Computed values

Formula, Space group, System, lab value, Method, Theoretical band gap [eV]
gamma-nickel(II) orthosilicate, -, -, -, DFT-PBEsol, 0.8
Mg3FeO4, P21/m, -, -, DFT-HSE06, 2.9
C₁₀H₅BrF₆O₃S, P1̄, -, -, DFT-HSE06, 3.9
Al2BAs3, P3m1, +3% biaxial strain in the (0001) plane, -, DFT-HSE06, 0.9
NbVW, P3̄m1, +5.4% shear deformation between [0001] and [11̄00], -, DFT-HSE06, 0.0
Mg₂GeO₄ (magnesium orthogermanate), Imma, -, "Mg2GeO4 (spinel, Fd-3m): optical gap = 5.1 eV (film, spectroscopic ellipsometry)", DFT-HSE06, 4.9
BNiRh, F4̄3m, -, -, DFT-r2SCAN, 0.0
AuCa₂Sb, Fm3̄m, -, -, DFT-HSE06, 0.4
O₈Pa₂PuSr, I4̄m2, -, -, DFT-HSE06, 2.8
Ni₃Al (trinickel aluminide), Pmmn, -, "Ni3Al (Cu3Au type, Pm-3m): band gap = 0 eV (a metal, no gap)", DFT-r2SCAN, 0.0
Cl₆IrZn, C2, -, -, DFT-HSE06, 0.5
InGaCdO4, R3m, on the lattice of InGaZnO4, -, HSE03, 2.4
SrY2Ag, P4mm, -, -, DFT-r2SCAN, 0.0
Al₃AsSb₂, I4̄m2, "(1 0 0)-oriented surface, 6.4 Å thick", -, DFT-HSE06, 0.5
F₄NaO₂Re, P4̄2₁m, -, -, DFT-HSE06, 5.0
TaW₅, P4/mmm, "(001) biaxial strain, ε∥ = +2%, ε⊥ = 0", -, SG4, 0.0